In4NPAs2 in I-4 / PBE+D4 / unit cell volume (16 atoms) 387.2 Å³